SnWSe5 in P1; r2SCAN+rVV10; cell volume: 1403 Å³; number of atoms in the cell: 56; volume per atom: 25.06 Å³
TaNbP2 in Imm2; PET-OMAD-S (machine-learned potential); cell volume: 372.2 Å³; number of atoms in the cell: 24; volume per atom: 15.51 Å³
Lu₂BeO₄ in I4/mmm, tetragonal; HSE06 hybrid DFT; cell volume: 138.2 Å³; number of atoms in the cell: 14
MnCuAs (copper manganese arsenide) in Pnma, orthorhombic; DFT (PBE); cell volume: 177.7 Å³; number of atoms in the cell: 12
Cu₂GeSeTe₂ in Cmc2₁, orthorhombic; PET-OMat-S (machine-learned potential); cell volume: 619.0 Å³; number of atoms in the cell: 24
Fe₈Ga in Immm, orthorhombic; DFT (PBEsol); cell volume (Z = 2): 198.9 Å³; volume per atom: 11.05 Å³
LaPtSn in P6̄m2, hexagonal; DFT-LDA; cell volume: 70.54 Å³; number of atoms in the cell: 3
Ga₃P₂As in I4̄m2, tetragonal; MACE-MPA-0 (machine-learned potential); cell volume: 261.2 Å³; number of atoms in the cell: 12
IrRu₂ in I4/mmm, tetragonal; DFT (PBEsol); cell volume: 81.49 Å³; number of formula units Z: 2
Lu₄Te₃SO₃ in C2, monoclinic; MACE-MPA-0 (machine-learned potential); cell volume: 462.6 Å³; number of formula units Z: 2
rock-salt rubidium hydride; HSE06 hybrid DFT; cell volume: 218.4 Å³; number of atoms in the cell: 8; volume per atom: 27.30 Å³
HgCd2Sn2Te5 in Imm2; PET-OMAD-S (machine-learned potential); cell volume: 568.3 Å³; number of formula units Z: 2
Pb8Zr7WO24 in Pm-3m; r2SCANh; cell volume: 565.6 Å³; number of formula units Z: 1
Ti₄CTe₅ in C2/m, monoclinic; r2SCAN+rVV10; cell volume: 447.2 Å³; number of atoms in the cell: 20
NbPtIn in F4̄3m, cubic; PET-OMat-S (machine-learned potential); cell volume: 248.3 Å³; number of formula units Z: 4
Ba₂SrTi₃O₉ in Cmmm, orthorhombic; DFT (PBE); cell volume (30 atoms): 387.0 Å³
Sr23Ca8InO32 in P4/mmm; r2SCAN0; cell volume (64 atoms): 1032 Å³
Pt4Co in I4/m; EAM (force field); cell volume (Z = 2): 141.6 Å³
FrCsPtH₂ in P4/mmm, tetragonal; PET-MAD-S 1.6+D3(BJ) (machine-learned potential); cell volume: 264.8 Å³; number of atoms in the cell: 10
ScMnSn in Pnma, orthorhombic; PET-OMat-S (machine-learned potential); cell volume (12 atoms): 242.0 Å³; volume per atom: 20.17 Å³
Rb₂Zn₂H₄ClF in I4/mmm, tetragonal; DFT (PBEsol); cell volume: 301.4 Å³; number of formula units Z: 2
ordered CdS₀.₅Se₀.₅ in P3m1, trigonal; PET-MAD-S 1.6 (machine-learned potential); cell volume: 108.1 Å³; number of atoms in the cell: 4; volume per atom: 27.02 Å³
Sr₂Co₂O₅ in P4/mbm, tetragonal; r2SCAN+U; cell volume (Z = 2): 233.3 Å³
EuMg₅ in C2/m, monoclinic; DFT (PBEsol); cell volume (12 atoms): 300.6 Å³